DFT results

InAs by HSE06 with spin-orbit coupling → Eg (HSE06+SOC) 0.13 eV, signed inversion gap at the HSE06 level (positive if normal, negative if inverted) 0.13 eV